CdI2-type CoI2 by r2SCAN+U → density ρ 5.19 g/cm³, formation energy with respect to competing phases -276 meV per atom [expt.: density 5.584 g/cm³ (alpha, 298 K)]
monoclinic PbTa2V2O11 in Cm, No. 8 by r2SCAN → density ρ 5.87 g/cm³, formation energy with respect to competing phases 3 meV per atom, E_coh per atom 6.38 eV/atom
tetragonal NaHf4Tc3Au2 in P4/mmm, No. 123 by r2SCAN → density ρ 12.74 g/cm³, formation energy with respect to competing phases 19 meV per atom, E_coh per atom 5.73 eV/atom, N(E_F) 0.60 per eV per atom
SiAsO3F in Pnma by r2SCAN+rVV10 → density ρ 3.39 g/cm³, formation energy with respect to competing phases 24 meV per atom, E_coh per atom 5.26 eV/atom
tetragonal Rb2SrSnTe4 in I-42m, No. 121 by r2SCAN+rVV10 → density ρ 4.82 g/cm³, formation energy with respect to competing phases 29 meV per atom, E_coh per atom 3.25 eV/atom
monoclinic AgBaF6 in C2/m, No. 12 by r2SCAN → density ρ 5.00 g/cm³, formation energy with respect to competing phases -42 meV per atom, E_coh per atom 3.52 eV/atom
Ta2WSe in P4/nmm by r2SCAN+rVV10 → density ρ 14.37 g/cm³, E_coh per atom 7.32 eV/atom, N(E_F) 0.637 per eV per atom
LiNbB3H in Cmcm by r2SCAN → density ρ 4.22 g/cm³, E_coh per atom 5.40 eV/atom, N(E_F) 0.09 per eV per atom
tetragonal CsNa(OH)2·4H2O in P4mm, No. 99 by r2SCAN+rVV10 → density ρ 2.63 g/cm³, formation energy with respect to competing phases 25 meV per atom, E_coh per atom 3.58 eV/atom
KNa3O2 in Pn-3m by PBEsol → density ρ 2.382 g/cm³, mean NN distance 2.512 angstrom, lattice parameter a 5.801 angstrom, mean interatomic distance between sodium and its 4 nearest neighbouring atoms 2.512 angstrom, mean interatomic distance between potassium and its 4 nearest neighbouring atoms 2.512 angstrom
tetragonal SrMgSbAs in P4/nmm, No. 129 by r2SCAN → density ρ 4.69 g/cm³, formation energy with respect to competing phases 54 meV per atom, E_coh per atom 3.20 eV/atom, N(E_F) 0.16 per eV per atom
GdIr2Si in Cmcm by r2SCAN → density ρ 13.14 g/cm³, formation energy with respect to competing phases -46 meV per atom, E_coh per atom 6.81 eV/atom, N(E_F) 0.38 per eV per atom